Computed values

- InAlPBi (Pmm2): DFT (r2SCAN) cell volume 114.3 Å³, number of formula units Z 1
- Al₃Si₄Sb₃ (C2): r2SCAN+rVV10 cell volume V 507.2 Å³, number of formula units Z 2, volume per atom 25.36 Å³
- CuAlSn₂O₆ (R3): BLYP unit cell volume (hexagonal axes, 30 atoms) 351.7 Å³
- ThCr2Si2-type NpFe₂Ge₂: SevenNet-l3i5 (machine-learned potential) unit cell volume 154.9 Å³, number of formula units Z 2